Simulation summary

With r2SCAN+rVV10 with HSE06 band edges, we obtain for the 2D heterostructure BiOCl/BiClTe a conduction-band offset (BiOCl minus BiClTe) of -0.253 eV.

Calculations on the 2D heterostructure PtSe₂/SnS₂ with r2SCAN+rVV10 with HSE06 band edges yield a conduction-band offset (PtSe₂ minus SnS₂) of 0.816 eV.

Calculations on Sb2Te2Se on In2Se3-tet with r2SCAN+rVV10 with HSE06 band edges yield a conduction-band offset (Sb₂Te₂Se minus In₂Se₃-tet) of -0.547 eV.

With r2SCAN+rVV10 with HSE06 band edges, we obtain for the 2D heterostructure CaI₂/GeSe a conduction-band offset (CaI₂ minus GeSe) of 0.702 eV.

With r2SCAN+rVV10 with HSE06 band edges, we obtain for the 2D heterostructure HfSSe/MoTeSe a conduction-band offset (HfSSe minus MoTeSe) of -0.585 eV.

With r2SCAN+rVV10 with HSE06 band edges, we obtain for MoSTe on GaGeTe a conduction-band offset (MoSTe minus GaGeTe) of 0.456 eV.

Calculations on the 2D heterostructure PtSeS/HfSSe with r2SCAN+rVV10 with HSE06 band edges yield a conduction-band offset (PtSeS minus HfSSe) of 0.207 eV.

With r2SCAN+rVV10 with HSE06 band edges, we obtain for the 2D heterostructure MoSSe/MoₓW₁₋ₓSe₂ (x = 0.25) a conduction-band offset (MoSSe minus Mo₀.₂₅W₀.₇₅Se₂) of -0.0562 eV.

With r2SCAN+rVV10 with HSE06 band edges, we obtain for the 2D heterostructure MoSeTe/WSTe a conduction-band offset (MoSeTe minus WSTe) of -0.419 eV.

Calculations on PtTeSe on PdS2 with r2SCAN+rVV10 with HSE06 band edges yield a conduction-band offset (PtTeSe minus PdS₂) of -0.446 eV.

With r2SCAN+rVV10 with HSE06 band edges, we obtain for the 2D heterostructure MoSeS/MoₓW₁₋ₓS₂ (x = 0.5) a conduction-band offset (MoSeS minus Mo₀.₅W₀.₅S₂) of -0.345 eV.

With r2SCAN+rVV10 with HSE06 band edges, we obtain for the 2D heterostructure BiOCl/GaGeTe a conduction-band offset (BiOCl minus GaGeTe) of -0.923 eV.

With r2SCAN+rVV10 with HSE06 band edges, we obtain for HfS2 on GaS a conduction-band offset (HfS₂ minus GaS) of -1.339 eV.

Calculations on the 2D heterostructure MoₓW₁₋ₓS₂ (x = 0.75)/HfSe₂ with r2SCAN+rVV10 with HSE06 band edges yield a conduction-band offset (Mo₀.₇₅W₀.₂₅S₂ minus HfSe₂) of 0.665 eV.

With r2SCAN+rVV10 with HSE06 band edges, we obtain for MoSe2 on GaS a conduction-band offset (MoSe₂ minus GaS) of -0.301 eV.

Calculations on the 2D heterostructure GaS/BiI₃ with r2SCAN+rVV10 with HSE06 band edges yield a conduction-band offset (GaS minus BiI₃) of 1.125 eV.

With r2SCAN+rVV10 with HSE06 band edges, we obtain for the 2D heterostructure phosphorene/PtSe₂ a conduction-band offset (phosphorene minus PtSe₂) of 0.229 eV.

With r2SCAN+rVV10 with HSE06 band edges, we obtain for the 2D heterostructure MgAl₂S₄/MoSe₂ a conduction-band offset (MgAl₂S₄ minus MoSe₂) of 0.891 eV.

Calculations on the 2D heterostructure Bi₂Se₃/GaS with r2SCAN+rVV10 with HSE06 band edges yield a conduction-band offset (Bi₂Se₃ minus GaS) of -1.87 eV.

With r2SCAN+rVV10 with HSE06 band edges, we obtain for WSeTe on HfSeS (remark: unreliable, as it has next to no gap) a conduction-band offset (WSeTe minus HfSeS) of 1.43 eV.

With r2SCAN+rVV10 with HSE06 band edges, we obtain for the 2D heterostructure GeS/MoTe₂ a conduction-band offset (GeS minus MoTe₂) of 0.641 eV.

With r2SCAN+rVV10 with HSE06 band edges, we obtain for PtSeS on HfSe2 a conduction-band offset (PtSeS minus HfSe₂) of 0.168 eV.

With r2SCAN+rVV10 with HSE06 band edges, we obtain for SnS2 on ZrSSe a conduction-band offset (SnS₂ minus ZrSSe) of 0.024 eV.